Ra3Bi2O6 (I4/mmm) | DFT-r2SCAN | crystal density 8.87 g cm⁻³ | formation energy ΔE_cp relative to the most competing phases 0 meV per atom | cohesive energy per atom 4.47 eV atom⁻¹
Sc6Si (#57) | DFT-r2SCAN | crystal density 2.99 g cm⁻³ | formation energy ΔE_cp relative to the most competing phases 99 meV per atom | cohesive energy per atom 4.33 eV atom⁻¹ | total DOS at the Fermi energy 0.94 per eV per atom
Cu2PdTi2 (#71) | DFT-r2SCAN | crystal density 7.74 g cm⁻³ | formation energy ΔE_cp relative to the most competing phases 76 meV per atom | cohesive energy per atom 4.51 eV atom⁻¹ | total DOS at the Fermi energy 0.63 per eV per atom
O6SSb2 (#15) | DFT-r2SCAN | crystal density 4.82 g cm⁻³ | formation energy ΔE_cp relative to the most competing phases 53 meV per atom | cohesive energy per atom 4.13 eV atom⁻¹; vs experiment: O6SSb2 (phase not stated): density = 4.9 g/cm³
amorphous Ge32S38Te30 | r2SCAN+rVV10 (remark: a learned potential made the glass) | volumetric mass density 4.08 g cm⁻³
amorphous Hf0.37Si0.37Zr0.26O1.83N0.12 | r2SCAN+rVV10 (remark: a learned potential made the glass) | mass per unit volume 5.694 g cm⁻³ | Young's modulus 103.467 GPa | avg. CN of cations 5.293 | mean bond length ⟨d⟩ 1.976 Å | formation energy -3.260 eV atom⁻¹
amorphous Si50B30K20 oxide | r2SCAN+rVV10 (remark: a learned potential made the glass) | volumetric mass density 2.21 g cm⁻³
O5Sn2Sr (#55) | DFT-r2SCAN | crystal density 6.02 g cm⁻³ | formation energy ΔE_cp relative to the most competing phases 17 meV per atom | cohesive energy per atom 5.05 eV atom⁻¹
PdPtSn4 (#123) | DFT-r2SCAN | crystal density 9.408 g cm⁻³ | nearest-neighbor distance averaged over all atoms 2.812 Å | average distance between Pt and its 8 nearest neighbours 2.814 Å | average distance between Pd and its 8 nearest neighbours 2.812 Å
amorphous Fe67Co21B12 | DFT-r2SCAN (remark: a learned potential made the glass) | mass per unit volume 7.688 g cm⁻³ | mean coordination number 12.41 | mean bond length ⟨d⟩ 2.509 Å | formation energy 0.052 eV atom⁻¹
germanium dichloride (#19) | rVV10 | crystal density 2.943 g cm⁻³ | nearest-neighbor distance averaged over all atoms 2.471 Å | cell length a 5.953 Å | cell length b 6.624 Å | lattice parameter c 8.215 Å | d_avg (Cl site to first-shell neighbours) 2.477 Å
MnPd3Ni4 (I4/mmm) | DFT-PBEsol | crystal density 10.24 g cm⁻³ | nearest-neighbor distance averaged over all atoms 2.570 Å | cell length a 3.695 Å | lattice parameter c 14.46 Å | Mn-site bond length averaged over the 12 nearest neighbours 2.581 Å
amorphous SnO2-HfO2 (27 mol% HfO2, balance SnO2) | r2SCAN+rVV10 (remark: a learned potential made the glass) | mass per unit volume 7.346 g cm⁻³ | Young's modulus 137.358 GPa | avg. CN of cations 5.995 | mean bond length ⟨d⟩ 2.080 Å | formation energy -2.267 eV atom⁻¹
Co7H (#166) | DFT-r2SCAN | crystal density 8.77 g cm⁻³ | cohesive energy per atom 4.39 eV atom⁻¹ | total DOS at the Fermi energy 0.59 per eV per atom
CoCuF6Mg (#15) | r2SCAN+U | crystal density 4.32 g cm⁻³
potassium sodalite (Al3ClK4O12Si3) | DFT-r2SCAN | crystal density 2.28 g cm⁻³ | formation energy ΔE_cp relative to the most competing phases 3 meV per atom | cohesive energy per atom 5.72 eV atom⁻¹